Calculated properties

Ba$_{3}$AlN$_{3}$ (No. 14), temperature: 900, bands: hse06, carriers: electrons, doping: 19 by perturbation theory (r2SCAN) -> electronic dielectric constant supplied to AMSET 7.1
BaAg$_{2}$GeS$_{4}$ (No. 152) by perturbation theory (r2SCAN) -> electronic dielectric constant supplied to AMSET 5.8
Ag2ZnO2 (P21/c) by perturbation theory (r2SCAN) -> electronic dielectric constant supplied to AMSET 6.5
Ge$_{2}$SeS (No. 26) by perturbation theory (r2SCAN) -> electronic dielectric constant supplied to AMSET 11.8
ternary skutterudite Ge$_{3}$Ir$_{2}$S$_{3}$ (No. 148) by perturbation theory (r2SCAN) -> electronic dielectric constant supplied to AMSET 12.0
LiZr2RhIrCuSn2 (R3m), temperature: 600, bands: hse06, carriers: holes, doping: 19 by perturbation theory (r2SCAN) -> electronic dielectric constant supplied to AMSET 21.4
pyrite-type CdSe2 (Pa-3) by perturbation theory (r2SCAN) -> electronic dielectric constant supplied to AMSET 8.9
RbMoSbO$_{6}$ (No. 46) by perturbation theory (r2SCAN) -> electronic dielectric constant supplied to AMSET 4.0